Computed values

We ran r2SCAN meta-GGA on SrCa<sub>2</sub>Cu<sub>2</sub>Ge<sub>2</sub> (R-3m, #166) and found that its elastic constant (C11) is 108 GPa, its elastic constant (C12) is 23.8 GPa, its elastic constant (C13) is 27.3 GPa, its elastic constant (C33) is 37.4 GPa, its elastic constant (C44) is 28.7 GPa and its elastic constant (C14) is 3.0 GPa.

When CaCo<sub>2</sub>AsN (Cmcm, #63) is calculated with r2SCAN meta-GGA, the elastic constant (C44) is 64.2 GPa, the elastic constant (C55) is 85.0 GPa and the elastic constant (C66) is 68.1 GPa.

We ran r2SCAN meta-GGA on SrLa<sub>3</sub>Au<sub>4</sub> (P4/mmm, #123) and found that its elastic constant (C11) is 93.5 GPa, its elastic constant (C12) is 52.6 GPa, its elastic constant (C13) is 48.8 GPa, its elastic constant (C33) is 98.4 GPa, its elastic constant (C44) is 20.5 GPa and its elastic constant (C66) is 22.3 GPa.

We ran r2SCAN meta-GGA on Y<sub>6</sub>AgZn<sub>5</sub> (Cmmm, #65) and found that its elastic constant (C44) is 43.7 GPa, its elastic constant (C55) is 45.3 GPa and its elastic constant (C66) is 24.9 GPa.

When CrHfTe4 (P2/m) is calculated with r2SCAN+rVV10, the elastic constant (C46) is 5.9 GPa.

We ran r2SCAN+rVV10 on Ag<sub>2</sub>MnGaSe<sub>4</sub> (I-4, #82) and found that its elastic constant (C16) is -0.4 GPa.

We ran r2SCAN meta-GGA on LaBN<sub>2</sub> (P-1, #2) and found that its elastic constant (C24) is -2.9 GPa, its elastic constant (C25) is -3.0 GPa, its elastic constant (C26) is 30.4 GPa, its elastic constant (C34) is -16.5 GPa, its elastic constant (C35) is 16.1 GPa and its elastic constant (C36) is 22.5 GPa.

We ran r2SCAN+U on Sr3Mn2ScO9 (P-3m1) and found that its elastic constant (C11) is 305 GPa, its elastic constant (C12) is 97.8 GPa, its elastic constant (C13) is 102 GPa, its elastic constant (C33) is 289 GPa, its elastic constant (C44) is 112 GPa and its elastic constant (C14) is -10.0 GPa.

We ran r2SCAN+rVV10 on Pb<sub>2</sub>(HF<sub>2</sub>)(PF<sub>6</sub>)F<sub>2</sub> (P-1, #2) and found that its elastic constant (C44) is 19.6 GPa, its elastic constant (C55) is 23.9 GPa, its elastic constant (C66) is 10.3 GPa, its elastic constant (C14) is -3.0 GPa, its elastic constant (C15) is 0.0 GPa and its elastic constant (C16) is 6.1 GPa.

We ran r2SCAN meta-GGA on Mg<sub>3</sub>Ag<sub>4</sub>In (R-3m, #166) and found that its elastic constant (C11) is 136 GPa, its elastic constant (C12) is 52.3 GPa, its elastic constant (C13) is 37.8 GPa, its elastic constant (C33) is 149 GPa, its elastic constant (C44) is 26.5 GPa and its elastic constant (C14) is -21.8 GPa.

We ran r2SCAN+U on ScMoO<sub>2</sub> (C2/c, #15) and found that its elastic constant (C46) is -2.0 GPa.

We ran r2SCAN+U on Mn<sub>4</sub>(P<sub>4</sub>O<sub>13</sub>)(PO<sub>4</sub>)(P<sub>2</sub>O<sub>7</sub>) (P-1, #2) and found that its elastic constant (C45) is 1.7 GPa, its elastic constant (C46) is -4.0 GPa and its elastic constant (C56) is -2.4 GPa.

When Li<sub>4</sub>PbO<sub>4</sub> (Cmcm, #63) is calculated with r2SCAN meta-GGA, the elastic constant (C11) is 147 GPa, the elastic constant (C12) is 40.5 GPa, the elastic constant (C13) is 53.9 GPa, the elastic constant (C22) is 90.3 GPa, the elastic constant (C23) is 52.5 GPa and the elastic constant (C33) is 155 GPa.

We ran r2SCAN+U on TiV(PO4)2 (P1) and found that its elastic constant (C45) is -4.9 GPa, its elastic constant (C46) is 4.2 GPa and its elastic constant (C56) is 0.9 GPa.

We ran r2SCAN meta-GGA on Cu<sub>7</sub>In<sub>3</sub> (P-1, #2) and found that its elastic constant (C11) is 189 GPa, its elastic constant (C12) is 84.3 GPa, its elastic constant (C13) is 81.9 GPa, its elastic constant (C22) is 192 GPa, its elastic constant (C23) is 78.3 GPa and its elastic constant (C33) is 194 GPa.

When CaB3O5(OH) (Pna21) is calculated with r2SCAN meta-GGA, the elastic constant (C44) is 57.4 GPa, the elastic constant (C55) is 47.0 GPa and the elastic constant (C66) is 57.0 GPa.

When beta-AgVO3 (Cm) is calculated with r2SCAN meta-GGA, the elastic constant (C44) is 9.7 GPa, the elastic constant (C55) is 32.0 GPa, the elastic constant (C66) is 14.9 GPa, the elastic constant (C15) is 7.6 GPa, the elastic constant (C25) is 12.8 GPa and the elastic constant (C35) is -3.4 GPa.

We ran r2SCAN meta-GGA on BaSrMgWO6 (F-43m) and found that its elastic constant (C11) is 239 GPa, its elastic constant (C12) is 90.8 GPa and its elastic constant (C44) is 97.4 GPa.

We ran r2SCAN meta-GGA on VRuIr2 (Ama2) and found that its elastic constant (C44) is 206 GPa, its elastic constant (C55) is 163 GPa and its elastic constant (C66) is 164 GPa.

We ran r2SCAN+rVV10 on C<sub>20</sub>H<sub>36</sub>N<sub>4</sub>O<sub>10</sub> (P-1, #2) and found that its elastic constant (C11) is 37.8 GPa, its elastic constant (C12) is 19.8 GPa, its elastic constant (C13) is 22.9 GPa, its elastic constant (C22) is 22.2 GPa, its elastic constant (C23) is 13.5 GPa and its elastic constant (C33) is 52.6 GPa.

We ran r2SCAN meta-GGA on Y3CrGa3Ge2 (P-62m) and found that its elastic constant (C11) is 144 GPa, its elastic constant (C12) is 43.8 GPa, its elastic constant (C13) is 50.6 GPa, its elastic constant (C33) is 173 GPa and its elastic constant (C44) is 72.1 GPa.

We ran r2SCAN meta-GGA on superhydrous phase B (Mg<sub>10</sub>Si<sub>3</sub>O<sub>14</sub>(OH)<sub>4</sub>) (Pnnm, #58) and found that its elastic constant (C44) is 92.6 GPa, its elastic constant (C55) is 99.9 GPa and its elastic constant (C66) is 92.3 GPa.

We ran r2SCAN meta-GGA on V<sub>4</sub>CoIr<sub>3</sub> (I4/mmm, #139) and found that its elastic constant (C11) is 324 GPa, its elastic constant (C12) is 199 GPa, its elastic constant (C13) is 202 GPa, its elastic constant (C33) is 398 GPa, its elastic constant (C44) is 140 GPa and its elastic constant (C66) is 181 GPa.

When K<sub>3</sub>SbS<sub>3</sub> (P2<sub>1</sub>3, #198) is calculated with r2SCAN+rVV10, the elastic constant (C11) is 35.1 GPa, the elastic constant (C12) is 11.6 GPa and the elastic constant (C44) is 10.2 GPa.